Computed values

Crystal, Space group, Method, Result
hafnium titanium tin carbide (HfTiSn2C4), P3m1, DFT (LDA), unit cell volume 119.8 Å³; number of formula units Z 1
rubidium tantalum telluride (Rb3TaTe4), I-43m, DFT-HSE06, cell volume V (16 atoms) 709.4 Å³
Ba7Ca16ZnP16, P3m1, LAK, cell volume V 1246 Å³; number of atoms in the cell 40
Zr2PTe2, P-3m1, r2SCAN+rVV10, conventional cell volume 127.8 Å³; number of atoms in the cell 5; volume per atom 25.55 Å³